{"compound": "LaPS4", "space_group": "I4_1/acd, no. 142", "system": "point defect Zr_La, site at 0 0.25 0.38, multiplicity 8, Wyckoff letter a", "method": "r2SCAN+rVV10 with HSE06 band edges", "E(1+/0) - E_VBM [eV]": 2.40, "E_CBM - E(1+/0) [eV]": 1.13, "E(0/1-) - E_VBM [eV]": 2.71, "E_CBM - E(0/1-) [eV]": 0.82, "E(1-/3-) - E_VBM [eV]": 3.20, "E_CBM - E(1-/3-) [eV]": 0.34}